formula; symmetry; system; theory; remark; result
AuTiZr2; P4/mmm; +0.8% biaxial strain in the (100) plane; PET-OMat-S (machine-learned potential); -; "E(ε) − E(0) 1.466 meV/atom; mean biaxial stress (tension positive) 1.454 GPa"
Bi8Te3; R-3m; -1% uniaxial strain along [0001]; rev-vdW-DF2; -; "E(ε) − E(0) 0.328 meV/atom; uniaxial tensile stress (negative in compression) -0.296 GPa"
Co2B (dicobalt boride); I4/mcm; +1% uniaxial strain along [110], other dimensions held; PET-OMat-S (machine-learned potential); -; "E(ε) − E(0) 1.104 meV/atom; uniaxial tensile stress (negative in compression) 4.068 GPa"
Sn2Ge4SiC; Fmm2; +2.4% uniaxial strain along [001]; SevenNet-0 (machine-learned potential); doubtful: it relaxed to a cell whose proportions differ from the given one's by over 8%; "E(ε) − E(0) 1.583 meV/atom; uniaxial tensile stress (negative in compression) 0.929 GPa"